Simulation summary

Ir6PdPtSi4 (Pm) by DFT (PBEsol) => unit cell volume 162.1 Å³, number of atoms in the cell 12, volume per atom 13.51 Å³